Simulation summary

Ba2BiSbO6 (space group Fm-3m)
functional: PBEsol+D3
volume of the unit cell (40 atoms): 632.3 Å³

V4CN3 (space group #221)
functional: r2SCAN
volume of the unit cell (8 atoms): 69.70 Å³
volume per atom: 8.712 Å³

CsCr5Te4S4 (space group C2/m)
functional: PBE
volume of the unit cell (Z = 2): 656.3 Å³

InAl5N6 (space group #12)
functional: r2SCAN
volume of the unit cell: 217.4 Å³
number of formula units Z: 2

CuErO2 (space group #166)
functional: HSE06
volume of the unit cell (hexagonal axes, 12 atoms): 178.9 Å³
volume per atom: 14.91 Å³

SnCuNiMg (space group #216)
functional: PET-OMat-S (machine-learned potential)
volume of the unit cell (16 atoms): 245.3 Å³
volume per atom: 15.33 Å³

FeCu4BiPbS6 (space group #26)
functional: r2SCAN
volume of the unit cell: 500.8 Å³
number of atoms in the cell: 26

SrLi2SiO4 (space group #121)
functional: AM05
volume of the unit cell: 179.2 Å³
number of formula units Z: 2
volume per atom: 11.20 Å³

RuBi2ScO6 (space group #146)
functional: PBE
volume of the unit cell (hexagonal axes): 402.5 Å³
number of formula units Z: 3
volume per atom: 13.42 Å³

Ge2TeS (space group #166)
functional: r2SCAN
volume of the unit cell (hexagonal axes): 276.1 Å³
number of formula units Z: 3
volume per atom: 23.01 Å³

YInSi2O7 (space group C2)
functional: MACE-MPA-0 (machine-learned potential)
volume of the unit cell: 284.0 Å³
number of atoms in the cell: 22

BeS (space group #164)
functional: r2SCAN+rVV10
volume of the unit cell: 63.26 Å³
number of atoms in the cell: 4

Ti (space group #191)
functional: r2SCAN
volume of the unit cell (3 atoms): 51.04 Å³

RhBa4I4 (space group #12)
functional: r2SCAN+rVV10
volume of the unit cell: 787.1 Å³
number of formula units Z: 2

ordered Cs0.5K0.5ZnSb (space group #164)
functional: r2SCAN+rVV10
volume of the unit cell (6 atoms): 198.1 Å³

Zn2SeTe (space group #166)
functional: MACE-MPA-0 (machine-learned potential)
volume of the unit cell (hexagonal axes): 257.7 Å³
number of formula units Z: 3

HoVO4 (space group I41/amd)
functional: PBE0
volume of the unit cell: 313.7 Å³
number of formula units Z: 4

TaReSi (space group P-62m)
functional: PBEsol
volume of the unit cell (9 atoms): 131.4 Å³

Cd3ZnGe2Si2O12 (space group #1)
functional: PBEsol
volume of the unit cell: 191.6 Å³
number of formula units Z: 1
volume per atom: 9.580 Å³

MgEr6Ge2S14 (space group #143)
functional: r2SCAN
volume of the unit cell (Z = 1): 476.6 Å³
volume per atom: 20.72 Å³

SeMoO6 (space group #38)
functional: rev-vdW-DF2
volume of the unit cell: 207.7 Å³
number of atoms in the cell: 16
volume per atom: 12.98 Å³

Rb5KBr6 (space group C2/m)
functional: r2SCAN+rVV10
volume of the unit cell (24 atoms): 942.0 Å³
volume per atom: 39.25 Å³

InCdMgKSe2S2 (space group #5)
functional: r2SCAN+D3(BJ)
volume of the unit cell (Z = 2): 436.6 Å³
volume per atom: 27.29 Å³

Pb2SeTe (space group #141)
functional: SevenNet-0 (machine-learned potential)
volume of the unit cell: 525.7 Å³
number of formula units Z: 4
volume per atom: 32.85 Å³